Calculated properties

RhLaSi2 (space group No. 63) was studied in DFT-r2SCAN, where its resistivity–mean free path product along the worst axis equals 36.6 ×10⁻¹⁶ Ω m².
SnY6Se5 (space group No. 12) was studied in r²SCAN+rVV10, where its resistivity–mean free path product along the worst axis equals 19.7 ×10⁻¹⁶ Ω m².
Zn2NiTi3 (space group No. 123) was studied in DFT-r2SCAN, where its resistivity–mean free path product along the worst axis equals 66.4 ×10⁻¹⁶ Ω m² and its current spin polarization equals -52 %.
Ni8Ge2Sb (space group No. 12) was studied in DFT-r2SCAN, where its resistivity–mean free path product along the worst axis equals 14.0 ×10⁻¹⁶ Ω m².
Within DFT-r2SCAN, Ga4Mg2La3 (space group No. 12) is found to have a resistivity–mean free path product along the worst axis of 51.6 ×10⁻¹⁶ Ω m².
Within DFT-r2SCAN, PdRh2Hf (space group No. 123) is found to have a resistivity–mean free path product along the worst axis of 9.17 ×10⁻¹⁶ Ω m².
Within DFT-r2SCAN, Ag5Se2F2 (space group No. 12) is found to have a resistivity–mean free path product along the worst axis of 291 ×10⁻¹⁶ Ω m².
Pb3Pt2RhCe2Ca (space group No. 38) was studied in DFT-r2SCAN, where its resistivity–mean free path product along the worst axis equals 88.0 ×10⁻¹⁶ Ω m².
MoV2Nb (space group No. 51) was studied in DFT-r2SCAN, where its resistivity–mean free path product along the worst axis equals 13.3 ×10⁻¹⁶ Ω m².
ZnNiSrBa (space group No. 160) was studied in r²SCAN+rVV10, where its resistivity–mean free path product along the worst axis equals 33.2 ×10⁻¹⁶ Ω m².
Within DFT-r2SCAN, Ca2Au6In (space group P-3m1) is found to have a resistivity–mean free path product along the worst axis of 29.4 ×10⁻¹⁶ Ω m².
Within DFT-r2SCAN, Pt7AuBi2Sb2 (space group I4/mmm) is found to have a resistivity–mean free path product along the worst axis of 40.8 ×10⁻¹⁶ Ω m².
Within DFT-r2SCAN, LaCo4Ga (space group P-6m2) is found to have a resistivity–mean free path product along the worst axis of 13.6 ×10⁻¹⁶ Ω m² and a current spin polarization of 33 %.
Within DFT-r2SCAN, Cu2Pd3Mg2 (space group No. 12) is found to have a resistivity–mean free path product along the worst axis of 10.9 ×10⁻¹⁶ Ω m².
In2Al (space group C2/c) was studied in DFT-r2SCAN, where its resistivity–mean free path product along the worst axis equals 8.79 ×10⁻¹⁶ Ω m².
Within r²SCAN+rVV10, La4BiSb2 (space group I-42d) is found to have a resistivity–mean free path product along the worst axis of 37.9 ×10⁻¹⁶ Ω m² and a current spin polarization of 2 %.
Within DFT-r2SCAN, ZnFe7 (space group No. 139) is found to have a resistivity–mean free path product along the worst axis of 12.2 ×10⁻¹⁶ Ω m² and a current spin polarization of 60 %.
Pt2Ca3Ba2 (space group No. 12) was studied in DFT-r2SCAN, where its resistivity–mean free path product along the worst axis equals 43.6 ×10⁻¹⁶ Ω m².